First-principles data

Formula; Space group; Case; Theory; Remark; Result
Cu2Al2Se3S; C2; at 300 K; r²SCAN; -; "median mean free path of heat carriers 150 nm; median v_g (heat carriers) 2.6 km/s; median relaxation time of heat-carrying phonons 58 ps"
triclinic Ba2UO2(PO4)2; P-1; -; r²SCAN; -; "root mean square displacement (RMSD) of P along the crystallographic a axis at 298 K 0.088 angstrom; rms displacement of P along the b axis at 298 K 0.093 angstrom; rms thermal displacement of P atoms parallel to c at 298 K 0.089 angstrom; root mean square displacement (RMSD) of O along the crystallographic a axis at 298 K 0.114 angstrom; rms displacement of O along the b axis at 298 K 0.120 angstrom; rms thermal displacement of O atoms parallel to c at 298 K 0.119 angstrom"
tetragonal CaTiIr2Si; I-4m2; -; r²SCAN; -; calculated band-gap energy (incl. SOC) 0.00 eV
monoclinic C8H20I4N2O2Pb; C2/c; -; r²SCAN+rVV10; -; "mean Bader basin volume V_Bader of N 10.3 Å³; mean Bader basin volume V_Bader of H 6.0 Å³; mean Bader basin volume V_Bader of Pb 26.5 Å³; mean Bader basin volume V_Bader of C 7.7 Å³; mean Bader basin volume V_Bader of O 14.8 Å³; mean Bader basin volume V_Bader of I 51.4 Å³"
PtZn7; Fm-3m; +1.5% biaxial strain in the (110) plane; PBEsol; -; calculated E_gap 0.00 eV
HfTiO4; P2/c; Al on Ti's site; HSE06; further charges may be stable; "transition level ε(1+/1-) measured from the VBM 0.99 eV; transition level ε(1+/1-) measured down from the CBM 3.84 eV"
cubic BaSr7Nb8O24; Pm-3m; -; r²SCAN; metallic, and in good metals electrons carry most of the heat; "Pugh's ductility index (B/G) 2.04; speed of sound (longitudinal) 7.05 km/s; transverse elastic wave velocity v_t 3.84 km/s; average elastic wave velocity v_m 4.28 km/s; characteristic Debye temperature Θ 539 K; κ_L,min 1.5 W m-1 K-1"
monoclinic K2AgIn3Se6; C2/c; at the r2SCAN+rVV10 geometry; G0W0 from r²SCAN, plus r²SCAN's shift by spin-orbit coupling; -; calculated E_gap 2.44 eV